DFT results

We ran SevenNet-0+D3(BJ) (machine-learned potential) on Cu2InAlO4 (Imm2) and found that its unit cell volume is 382.6 Å³, its number of formula units Z is 4 and its volume per atom is 11.96 Å³.
When In3ScO6 (R-3, No. 148) is calculated with MACE-MPA-0 (machine-learned potential), the unit cell volume (hexagonal axes, Z = 6) is 798.6 Å³.
We ran PBE on zinc blende indium(III) nitride and found that its unit cell volume is 128.9 Å³, its number of formula units Z is 4 and its volume per atom is 16.12 Å³.
We ran HSE06 on ScSbO3 (R-3, No. 148) and found that its unit cell volume (hexagonal axes, Z = 6) is 567.0 Å³.
We ran r²SCAN on MgCuAl (Imma, No. 74) and found that its unit cell volume is 186.7 Å³ and its number of atoms in the cell is 12.
When xenotime yttrium orthophosphate is calculated with HSEsol, the unit cell volume is 280.3 Å³ and the number of formula units Z is 4.
We ran PET-OMAD-S (machine-learned potential) on KTO (Pm-3m, No. 221) and found that its unit cell volume (5 atoms) is 63.29 Å³ and its volume per atom is 12.66 Å³.
When BeSi3B21As3 (P1, No. 1) is calculated with r2SCAN+rVV10, the unit cell volume is 280.8 Å³, the number of atoms in the cell is 28 and the volume per atom is 10.03 Å³.
When SrCoMoN3 (C2/m, No. 12) is calculated with r²SCAN, the unit cell volume (48 atoms) is 661.9 Å³.
When NaCuTe (P4/nmm, No. 129) is calculated with PBE, the unit cell volume (6 atoms) is 138.7 Å³.
We ran PET-OMAD-S (machine-learned potential) on LiB2C4 (Amm2, No. 38) and found that its unit cell volume is 132.5 Å³, its number of formula units Z is 2 and its volume per atom is 9.461 Å³.
When YBrClI (P-1) is calculated with rVV10, the unit cell volume (Z = 4) is 488.7 Å³.
When C2H7O8P2Yb (P-1, No. 2) is calculated with r2SCAN+rVV10, the unit cell volume (40 atoms) is 397.6 Å³.
We ran rVV10 on NbSn3S7Se (P3m1, No. 156) and found that its unit cell volume (Z = 1) is 277.3 Å³.
When TaAuAl (P-62m, No. 189) is calculated with r²SCAN, the unit cell volume (9 atoms) is 151.4 Å³ and the volume per atom is 16.82 Å³.
We ran PBE on CaSrSn2O6 (I-42m, No. 121) and found that its unit cell volume is 266.5 Å³ and its number of formula units Z is 2.